Computed values

Task: estimate the derived from a search for surface states (r2SCAN) result for CaGa4O7 in C2/c (remark: may differ on a face or cut of like energy).
Answer: share of the crystal's semilocal gap that the face keeps 86 %